Simulation summary

Calculations on Ba<sub>3</sub>In<sub>2</sub>O<sub>6</sub> (No. 139) (ε<sub>biax</sub> = -2.4% in the (001) plane) with HSE06+BSE yield a lowest direct exciton binding energy of 0.494 eV and a lowest bright exciton energy of 2.519 eV.
With HSE06+BSE, we obtain for tetragonal SrC2 (I4/mmm) (-1.5% biaxial strain in the (001) plane) a lowest direct exciton binding energy of 0.728 eV and a refractive index at 589 nm including excitonic effects of 2.035.
With HSE06+BSE, we obtain for H2InCl5 (P1) a lowest direct exciton binding energy of 1.740 eV, a lowest bright exciton energy of 3.183 eV and a refractive index at 589 nm including excitonic effects of 1.847.
With HSE06+BSE, we obtain for C6H4Br2O2S (Pc) (+2% biaxial strain in the (001) plane) a lowest direct exciton binding energy of 1.656 eV and a lowest bright exciton energy of 3.484 eV.
Calculations on elpasolite Cs<sub>2</sub>KGaF<sub>6</sub> with HSE06+BSE yield a lowest direct exciton binding energy of 1.810 eV, a lowest bright exciton energy of 7.173 eV and a refractive index at 589 nm including excitonic effects of 1.552.
With HSE06+BSE, we obtain for dipotassium tellurate (K<sub>2</sub>TeO<sub>4</sub>) (No. 121) a lowest direct exciton binding energy of 3.268 eV and a lowest bright exciton energy of 2.788 eV.
With HSE06+BSE, we obtain for SrSbAsO<sub>6</sub> (No. 149) a lowest direct exciton binding energy of 0.741 eV, a R(589 nm) of 10.01 % and a n at 589 nm of 1.926.
With HSE06+BSE, we obtain for Hf<sub>2</sub>SnS<sub>4</sub>Se<sub>2</sub> (No. 156) (ε<sub>biax</sub> = +1.5% in the (0001) plane) a lowest direct exciton binding energy of 0.293 eV.